Simulation summary

Within PET-OMat-S+D3(BJ) (machine-learned potential), AlGa<sub>2</sub>Ag<sub>3</sub>SeS<sub>5</sub> in P1, #1 is found to have a volume of 21.6 Å³/atom.
Within r2SCAN+rVV10, a film of In(110) on cubic ZnS(110), coincidence cell 2 (remark: this method failed a lab check: work of separation) is found to have a work of separation of 0.494 J/m².
Pt<sub>3</sub>TiMg<sub>2</sub> in P4/mmm, #123 was studied in r2SCAN meta-GGA, where its net magnetic moment equals 0.11 μB/atom.
Sn<sub>2</sub>Co<sub>6</sub>B in Fm-3m, #225 was studied in r2SCAN meta-GGA, where its formation energy equals 0.09 eV/atom.
Bi<sub>2</sub>SmO<sub>4</sub>Cl in P4/mmm, #123 (temperature: 300 K) was studied in r2SCAN meta-GGA, where its cubic forces at classical thermal displacements percent of harmonic equals 15, its four phonon percent of heat carrying phonons scattering equals 10 and its tunnelling percent of conductivity equals 3.
Electrons in SrB2S4 in R-3 was studied in r2SCAN+SOC, where its highest power factor over relaxation time (300 K) equals 17 ×10¹⁰ W/(m K² s), its highest power factor over relaxation time (600 K) equals 25 ×10¹⁰ W/(m K² s) and its highest power factor over relaxation time (900 K) equals 26 ×10¹⁰ W/(m K² s).
Within r2SCAN meta-GGA, GaIn<sub>2</sub>Mg in P4/mmm, #123 is found to have a plasma frequency of 9.07 eV, a rms Fermi velocity of 14.1 ×10⁵ m/s, a resistivity times mean free path of 8.92 ×10⁻¹⁶ Ω m², a lowest plasma frequency of 9.04 eV, a highest plasma frequency of 9.09 eV and a resistivity times mean free path along best axis of 8.91 ×10⁻¹⁶ Ω m².
Within r2SCAN+rVV10, CrO<sub>3</sub> in C2/c, #15 is found to have a bulk modulus of 20 GPa.